First-principles data

| crystal | symmetry | case | functional | remark | migration barrier for interstitial H along the easiest path [eV] |
|---|---|---|---|---|---|
| ordered W0.5Mo0.5O3 | P2_1/m, No. 11 | ion: H, by: interstitial, directions: 1 | r²SCAN+U (on a learned potential's structures, which DFT didn't relax again where its forces were small, with any size correction from that potential's own relaxations) | here with no correction for the supercell's size | 0.1 |